Simulation summary

crystal & symmetry & theory & remark & result \\
\hline
W3MoS4I4 & R3m, No. 160 & r2SCAN & - & unit cell volume (hexagonal axes) 855.7 Å³; number of formula units Z 3 \\
Ga5AlAs4Bi2 & P3m1 & CAM-B3LYP+SOC & doubtful: the cell isn't fully relaxed & unit cell volume 308.1 Å³; number of formula units Z 1 \\
InAl3N3As & Pm, No. 6 & rMS-RPBEl & - & unit cell volume 115.0 Å³; number of formula units Z 1; volume per atom 14.37 Å³ \\
MoAl & Fd-3m, No. 227 & EAM (force field) & - & unit cell volume (Z = 8) 273.5 Å³ \\
WMoS2Se2 & P3m1, No. 156 & rev-vdW-DF2 & - & unit cell volume (6 atoms) 115.8 Å³ \\
BN & R3m, No. 160 & r2SCAN+rVV10 & - & unit cell volume (hexagonal axes, Z = 15) 176.1 Å³ \\
LaFe12 & I4/mmm, No. 139 & r2SCAN & - & unit cell volume 355.7 Å³; number of formula units Z 2 \\
D019 Fe3Ge & P63/mmc & r2SCAN & - & unit cell volume 98.16 Å³; number of formula units Z 2 \\
CuAlSi2P4 & Pc & HSE06 & - & unit cell volume 297.0 Å³; number of formula units Z 2; volume per atom 18.56 Å³ \\
BaLaS2H & P4/nmm, No. 129 & PET-MAD-S 1.6 (machine-learned potential) & - & unit cell volume 254.3 Å³; number of atoms in the cell 10 \\
TiW2Sb & P42/mmc, No. 131 & SevenNet-0 (machine-learned potential) & - & unit cell volume (Z = 2) 136.9 Å³ \\
Ca3Y & P4/nmm & optPBE-vdW & - & unit cell volume (Z = 2) 310.1 Å³; volume per atom 38.76 Å³ \\
Mg2Zn3Te5 & Imm2 & HSE06 & - & unit cell volume 615.7 Å³; number of formula units Z 2 \\
YNiSi & P4/nmm & r2SCAN & - & unit cell volume 106.1 Å³; number of atoms in the cell 6 \\
Y2ScAlO6 & P-6m2 & PBEsol & - & unit cell volume (Z = 1) 125.2 Å³ \\
ReWSe4 & P-6m2 & PBE+D3(BJ) & - & unit cell volume 117.9 Å³; number of formula units Z 1 \\
Ti4CdAu & Pmmn & HISS & doubtful: it relaxed to a cell whose proportions differ from the given one's by over 8% & unit cell volume 207.7 Å³; number of atoms in the cell 12; volume per atom 17.31 Å³ \\
RhClBr2 & C2/m, No. 12 & r2SCAN+D3(BJ)-ATM & - & unit cell volume 402.2 Å³; number of formula units Z 4; volume per atom 25.14 Å³ \\
Zr2AgH3 & P4/mmm, No. 123 & r2SCAN & - & unit cell volume 279.4 Å³; number of atoms in the cell 24; volume per atom 11.64 Å³ \\
SnPbSeTe & C2, No. 5 & PBEsol & - & unit cell volume 483.5 Å³; number of formula units Z 4 \\
PdTa4S8 & P63/mmc, No. 194 & r2SCAN & - & unit cell volume 481.5 Å³; number of atoms in the cell 26 \\
Ga5AlN6 & R3, No. 146 & r2SCAN+rVV10 & - & unit cell volume (hexagonal axes) 402.9 Å³; number of formula units Z 3; volume per atom 11.19 Å³ \\
KH2PO4 & Fdd2 & r2SCAN & - & unit cell volume 775.0 Å³; number of atoms in the cell 64; volume per atom 12.11 Å³ \\
CaLa2Al2 & Cmmm & PBEsol & - & unit cell volume (Z = 2) 308.1 Å³; volume per atom 30.81 Å³ \\
LuAu2In & Fm-3m, No. 225 & PBE & - & unit cell volume 333.1 Å³; number of atoms in the cell 16 \\
KNbOF3 & P4mm, No. 99 & PBEsol & - & unit cell volume 110.0 Å³; number of formula units Z 1 \\
TiVMoGa4 & I-4m2 & PBEsol & - & unit cell volume (Z = 2) 209.4 Å³; volume per atom 14.96 Å³ \\
Sr3Au2Sn4 & C2/m & MACE-MPA-0 (machine-learned potential) & - & unit cell volume 528.0 Å³; number of formula units Z 2 \\
CsRbOsO2F4 & Cm, No. 8 & SOGGA11 & - & unit cell volume 440.4 Å³; number of atoms in the cell 18 \\
Cd2Hg2ZnSe5 & Cm, No. 8 & LC-ωPBE & - & unit cell volume 529.6 Å³; number of atoms in the cell 20 \\
Ca2CoWO6 & P21/c & PBE & - & unit cell volume (20 atoms) 236.4 Å³ \\
Ba5Re3O15Br & P63cm, No. 185 & r2SCAN+rVV10 & - & unit cell volume 805.0 Å³; number of atoms in the cell 48 \\